[HSE06] magnesium tellurite molybdate (MgMoTeO₆) in P2₁2₁2, Mo-site vacancy: transition level above valence band (-2/-6) = 2.82 eV, transition level below conduction band (-2/-6) = 1.37 eV
[r2SCAN+rVV10] ordered Mg₀.₅Cd₀.₅S in P4̄m2: density = 3.52 g/cm³, energy above competing phases = 31 meV/atom, cohesive energy = 3.54 eV/atom
[r2SCAN] Y₃Pd₂Si₃ in Cmcm, iron dissolved at low concentration (remark: it replaces Pd): heat of solution at saturation = 0.19 eV, change of volume = -2.7 Å³ per solute atom, solute moment = 2.5 μB
[HSE06] Bi₆SeO₁₂ in R3̄, O-site vacancy, on the 18f position with (x, y, z) = (0.04, 0.16, 0.89) (remark: further charges may be stable): transition level above valence band (+2/0) = 1.26 eV, transition level below conduction band (+2/0) = 1.77 eV
[r2SCAN+rVV10] Si₄B₃₀As₄P in P1̄: formation energy = -0.2 eV/atom
[r2SCAN+rVV10] SiOS in I2₁2₁2₁: bulk modulus = 38 GPa
[r2SCAN] HfTiCAs in P6̄m2: wavelength (dip in reflectance) = 570 nm, reflectance (dip in reflectance) = 41 %
[r2SCAN] Sr4Ca5 in I4/mmm: formation energy = 0.0 eV/atom
[r2SCAN] Ba₂Mg₃AlSn₄ in P4̄m2: interband ε2 (0.5 eV) = 19, interband ε2 (0.75 eV) = 10, interband ε2 (1 eV) = 12, interband ε2 (1.25 eV) = 12, interband ε2 (1.5 eV) = 12, interband ε2 (2 eV) = 18
[r2SCAN+U] MgCoFe₄O₈ in R3m, T = 600 K: median free path (heat carriers) = 57 nm, median speed (heat carriers) = 3.9 km/s, median lifetime (heat carriers) = 13 ps
[r2SCAN] Zn2BeO3 in P42/mnm: density = 5.04 g/cm³, energy above competing phases = 62 meV/atom, cohesive energy = 4.57 eV/atom
[r2SCAN] MgRh₂PdC in P4/mmm: formation energy = -0.3 eV/atom
[r2SCAN] Nb₄ZnC₂S in P6̄m2: resistivity times mean free path along worst axis = 16.3 ×10⁻¹⁶ Ω m²
[r2SCAN] SrNiGe₂Si in I4mm: reflectance (450 nm) = 52 %, reflectance (550 nm) = 50 %, reflectance (633 nm) = 50 %, reflectance (650 nm) = 51 %
[r2SCAN] ordered In₀.₂₅Ga₀.₇₅N in Cm: nearest neighbours (Ga–N) = 1.92 Å, nearest neighbours (In–N) = 2.09 Å
[r2SCAN+rVV10] boron aluminum oxide glass (Al/(B+Al) = 0.42) (remark: a learned potential made the glass): density = 2.438 g/cm³, Young's modulus = 74.865 GPa, mean coordination of the cations = 3.662, mean bond length = 1.595 Å, formation energy = -2.785 eV/atom
[HSE06] In₃GaP₃As in Cm, (001) in-plane biaxial strain of -2.4%: lowest optical phonon at the zone centre (negative if imaginary) = 48.63 cm⁻¹
[r2SCAN] monoclinic Na₄P₄O₁₂·4H₂O in P2₁/c: electrons per atom (filled shells, H 1s) = 0.4, band centre from the valence band top (filled shells, H 1s) = -5.95 eV, electrons per atom (filled shells, P 3p) = 1.2, band centre from the valence band top (filled shells, P 3p) = -5.11 eV, electrons per atom (filled shells, O 2p) = 5.0, band centre from the valence band top (filled shells, O 2p) = -2.43 eV
[r2SCAN+rVV10] film of cubic NbN(100) on hexagonal BN(0001), coincidence cell 2 (remark: this method failed a lab check: work of separation): work of separation = 0.530 J/m²
[r2SCAN] Y(CO₃)(OH) in P2₁2₁2₁: field gradient Vzz (Y) = -11.1 ×10²¹ V/m², field gradient's asymmetry (Y) = 0.20, field gradient Vzz (H) = 4.10 ×10²¹ V/m², field gradient's asymmetry (H) = 0.03, quadrupole coupling size (H) = 0.284 MHz, highest NQR line (H) = 0.215 MHz
[r2SCAN] rutile-type zinc(II) fluoride, temperature: 300: lattice thermal conductivity in its best direction at 300 K by the Boltzmann equation in r2SCAN = 9.28 W/(m K), mean lattice thermal conductivity with one isotope of each element at 300 K by the Boltzmann equation in r2SCAN = 7.84 W/(m K), share of the heat-carrying phonons' scattering that is by four-phonon collisions at 300 K by the Boltzmann equation in r2SCAN = 12.4 %, free path beyond which half of the heat is carried at 300 K by the Boltzmann equation in r2SCAN = 11.9 nm, lattice thermal conductivity along a at 300 K by the Boltzmann equation in r2SCAN = 6.99 W/(m K), lattice thermal conductivity along b at 300 K by the Boltzmann equation in r2SCAN = 6.99 W/(m K)
[HSE06 + SOC] zincblende Ge₀.₅Si₀.₅, free carriers (electrons): highest power factor over relaxation time (with a coefficient of at least 100 microvolt per K, 600 K) = 44 ×10¹⁰ W/(m K² s)
[strained cells' stresses (r2SCAN+rVV10)] Cd2ZnS3 in Cc: longitudinal modulus, as AMSET was given it = 96 GPa
[HSEsol] NiCu₂Al₄ in Cmmm: density of states within about 0.2 eV of the Fermi level = 0.155 states/eV per atom, Poisson's ratio (Hill average) = 0.225, longitudinal speed of sound in a polycrystal = 6.987 km/s, transverse speed of sound in a polycrystal = 4.162 km/s, elastic Debye temperature = 575.8 K